First-principles data

r2SCAN+SOC gives potassium silver bismuth arsenide (K2Ag4BiAs) (Pmm2, orthorhombic) a formation energy of -0.16 eV per atom. r2SCAN+rVV10 gives Sn6TeSe2S3 (C2/m) a field gradient Vzz (Te) of -13.0 ×10²¹ V/m², a field gradient's asymmetry (Te) of 0.43, a field gradient Vzz (Se) of -5.46 ×10²¹ V/m² and a field gradient's asymmetry (Se) of 0.67. HSE predicts that Si on La's site in hexagonal La2O3 (P-3m1) has a metastable transition level above valence band (+1/0) of 4.76 eV, a metastable transition level below conduction band (+1/0) of 0.55 eV, a metastable transition level above valence band (0/-1) of 4.54 eV and a metastable transition level below conduction band (0/-1) of 0.76 eV. r²SCAN gives an A15 Ti3Hg(210) slab a work function of 3.96 eV. PET-OMat-S (machine-learned potential) gives In2Zr2Se3S3 (Pm, monoclinic) (+3% (001) biaxial strain, out-of-plane dimension fixed) an energy relative to the unstrained cell of 7.322 meV/atom and a mean in-plane stress, positive in tension of 1.374 GPa. r²SCAN predicts that rubidium calcium uranium oxide (Rb4CaU3O12) (Im-3m, cubic) has an energy above hull of 0.0 meV/atom, a cohesive energy of 5.83 eV/atom, a density of 6.55 g/cm³ and a formation energy with spin-orbit coupling of -3.082 eV/atom. r²SCAN gives NiPt2Au (P4mm) a states at Fermi level with spin-orbit coupling of 0.77 per eV per atom. GGA-PBEsol predicts that cesium potassium silver carbide (CsK2Ag3C6) (C2/m, monoclinic) (remark: doubtful: it relaxed to a cell whose proportions differ from the given one's by over 8%) has a bulk modulus of 29 GPa.